{"compound": "SrLaCuSe3", "space_group": "Pnma", "method": "r2SCAN+rVV10", "electron density of states mass [m_e]": 0.58, "effective density of conduction states at 300 K [per cm³]": 1.1e+19, "distance to the next conduction band [eV]": 0.14, "hole mass [m_e]": 1.1, "hole density of states mass [m_e]": 2.3, "effective density of valence states at 300 K [per cm³]": 8.9e+19}
{"compound": "BaMgO2", "space_group": "P3121", "method": "r²SCAN", "electron density of states mass [m_e]": 0.46, "effective density of conduction states at 300 K [per cm³]": 7.9e+18, "distance to the next conduction band [eV]": 0.94, "hole mass [m_e]": 8.8, "hole density of states mass [m_e]": 14, "effective density of valence states at 300 K [per cm³]": 1.3e+21}
{"compound": "Sr6AsP2Cl3", "space_group": "C2/m", "method": "r2SCAN+rVV10", "electron density of states mass [m_e]": 1.1, "effective density of conduction states at 300 K [per cm³]": 2.9e+19, "distance to the next conduction band [eV]": 0.47, "hole mass [m_e]": 3.3, "hole density of states mass [m_e]": 4.9, "effective density of valence states at 300 K [per cm³]": 2.8e+20}
{"compound": "SrBi4Si3O13", "space_group": "P6_3", "method": "r²SCAN", "electron density of states mass [m_e]": 3.8, "effective density of conduction states at 300 K [per cm³]": 1.9e+20, "distance to the next conduction band [eV]": 0.00, "hole mass [m_e]": 2.6, "hole density of states mass [m_e]": 6.9, "effective density of valence states at 300 K [per cm³]": 4.5e+20}